orthorhombic AlGaN$_2$(110) [wurtzite (10-10)] covered by orthorhombic TiSi(210), fit 2 / r²SCAN+rVV10 / smallest cross-interface atomic separation 1.83 Å / dipole-induced potential shift at the interface 0.275 eV
cubic SiGe(110) covered by face-centered cubic Au(110) / r²SCAN+rVV10 / smallest cross-interface atomic separation 2.36 Å / dipole-induced potential shift at the interface 0.0686 eV
P63/mmc Re(0001) on F-43m BAs(110) / r²SCAN+rVV10 / smallest cross-interface atomic separation 2.08 Å / dipole-induced potential shift at the interface 0.376 eV
P-43m Cu3VSe4(100) on I-42m Ag2ZnSnS4(001) / r²SCAN+rVV10 / smallest cross-interface atomic separation 2.30 Å
Pn-3m Cu2O(110) on Fd-3m CoCr2O4(110) / r²SCAN+rVV10 / smallest cross-interface atomic separation 1.88 Å
hexagonal ZnO(11$\bar{2}$0) covered by face-centered cubic Rh(100) / r²SCAN+rVV10 / smallest cross-interface atomic separation 2.13 Å / dipole-induced potential shift at the interface 0.38 eV
rhombohedral Al$_2$O$_3$(0001) covered by cubic MgAg(111) / r²SCAN+rVV10 / smallest cross-interface atomic separation 2.18 Å / dipole-induced potential shift at the interface 0.37 eV
orthorhombic SrBi$_2$Ta$_2$O$_9$(110) covered by hexagonal LaZn$_5$(10$\bar{1}$0) / r²SCAN+rVV10 / smallest cross-interface atomic separation 2.01 Å / dipole-induced potential shift at the interface 0.89 eV
tetragonal Pb$_2$ZrTiO$_6$(110) [perovskite (100)] covered by cubic LaCd(110) / r²SCAN+rVV10 / smallest cross-interface atomic separation 2.47 Å
P6/mmm AlB2(10-11) on Fddd Sc2Te3(001) / r²SCAN+rVV10 / smallest cross-interface atomic separation 2.39 Å / dipole-induced potential shift at the interface -0.09 eV
Fd-3m NdPt2(100) on I41/a SrZnF4(001) / r²SCAN+rVV10 / smallest cross-interface atomic separation 2.27 Å / dipole-induced potential shift at the interface 0.30 eV
tetragonal ZnGa$_2$Se$_4$(100) covered by tetragonal FePt(001) / r²SCAN+rVV10 / smallest cross-interface atomic separation 2.44 Å / dipole-induced potential shift at the interface -1.33 eV
P63/mmc Hf(10-11) on P21/c As2Se3(010), fit 2 / r²SCAN+rVV10 / smallest cross-interface atomic separation 2.55 Å / dipole-induced potential shift at the interface -0.497 eV
monoclinic HfSe$_3$(001) covered by face-centered cubic Pt(100) / r²SCAN+rVV10 / smallest cross-interface atomic separation 2.39 Å / dipole-induced potential shift at the interface 0.95 eV
P4/mmm NbRu(101) on P63/mmc AgAlO2(10-10) / r²SCAN+rVV10 / smallest cross-interface atomic separation 1.93 Å / dipole-induced potential shift at the interface -0.22 eV
trigonal Hf$_2$N$_2$S(01$\bar{1}$1) covered by cubic RuAl(110) / r²SCAN+rVV10 / smallest cross-interface atomic separation 2.03 Å / dipole-induced potential shift at the interface 0.65 eV
cubic MgRh$_2$O$_4$(110) covered by hexagonal CrSi$_2$(10$\bar{1}$0) / r²SCAN+rVV10 / smallest cross-interface atomic separation 1.69 Å
rhombohedral Bi$_2$Te$_3$(0001) covered by cubic YZn(111) / r²SCAN+rVV10 / smallest cross-interface atomic separation 3.03 Å
cubic In$_2$O$_3$(100) covered by tetragonal NbAs(001) / r²SCAN+rVV10 / smallest cross-interface atomic separation 1.86 Å